First-principles data

SrCoTaO5 in C2/c by r2SCAN+U shifted to the HSE06 gap -> static refractive index n(0) 2.07, electronic contribution to the dielectric constant 4.28, refractive index at 589 nm 2.16, long-wavelength birefringence 0.090, refractive-index anisotropy at 589 nm 0.111, Abbe coefficient 14
CsLiB2Br8 in R-3 by r2SCAN+rVV10 shifted to the HSE06 gap -> photon energy at which the direct absorption coefficient reaches 1 μm⁻¹ 6.04 eV, calculated excess of the optical onset over the energy gap 0.03 eV, photon energy at which the direct absorption coefficient reaches 10 μm⁻¹ 6.37 eV, direct-transition absorption coefficient α(589 nm) 0.00 per μm, maximum theoretical PV efficiency for a 0.5-micrometer-thick absorber (direct absorption only) 0.0 %
LaRh4Ga6 in P-6m2 by r2SCAN -> g(E_F) 0.39 per eV per atom
Pb3HgS4 in Pmm2 by PBEsol -> mean atomic volume 25 Å³/atom
Ag5TeS6 in C2/m by r2SCAN -> free-carrier plasma frequency 3.19 eV, rms electron group velocity at E_F 3.58 ×10⁵ m/s, ρ·λ 18.4 ×10⁻¹⁶ Ω m², smallest intraband plasma frequency 2.72 eV, ħω_p (max) 3.47 eV, electrical resistivity times electron mean free path (ρ·λ) for transport along the best axis 15.8 ×10⁻¹⁶ Ω m²
GaAlSbAs in R3m, evaluated at temperature T = 600 K by r2SCAN+rVV10 -> ω at 50% κ_ph accumulation (100 nm grains) 67 cm-1, ω at 90% κ_ph accumulation (100 nm grains) 113 cm-1
TiGeO4 in I-4m2, evaluated at temperature T = 300 K by r2SCAN -> heat-carrier mean free path (median) 47 nm, median group velocity v_g of the heat carriers 3.8 km s⁻¹, median relaxation time of heat-carrying phonons 11 ps
La3SbN2 in Pmmn by r2SCAN -> mean atomic volume 25 Å³/atom
beta-MoB2 in R-3m by r2SCAN -> molybdenum phonon band centre 232 cm-1, boron phonon band centre 625 cm-1
amorphous Be0.6Tb0.4O1.2 on GaN by r2SCAN (remark: a learned potential made the glass) -> dielectric film density 5.915 g cm⁻³, relative permittivity of the insulating film at optical frequencies 3.396
Hf3VMn8 in P3m1 by r2SCAN -> calculated electronic band gap 0.0 eV
FeNi2Ir in P4/mmm by r2SCAN -> L* value 85, CIELAB a* -1, colour coordinate b* 2, colour coordinate C* (CIELAB) 2